* InZnAuY (space group F$\bar{4}$3m): r2SCAN formation enthalpy -0.59 eV atom⁻¹
* CdCu$_2$ Laves phase (space group P6$_3$/mmc): r2SCAN pressure derivative of the highest mode frequency 5.5 cm-1/GPa, mode Grüneisen parameter γ of the highest optical phonon 2.26, smallest Gruneisen parameter of phonon modes at 50 cm-1 and above 0.9, bulk modulus 118 GPa
* CrLa$_2$O$_6$ (space group C2/c): r2SCAN mean La on-site force constant 175 N/m, mean Cr on-site force constant 1004 N/m, mean O on-site force constant 214 N/m
* C$_5$H$_5$NICl (space group P$\bar{1}$): r2SCAN+rVV10 shifted to the HSE06 gap long-wavelength refractive index 1.89, high-frequency dielectric constant 3.57, 589 nm refractive index 1.99, birefringence Δn at long wavelengths 0.376, birefringence (λ = 589 nm) 0.456, direct optical absorption onset E$_{onset}$ at 1 μm⁻¹ 2.54 eV